- HfTiMoPd [F-43m]: AM05 cell volume (Z = 4) 258.7 Å³, volume per atom 16.17 Å³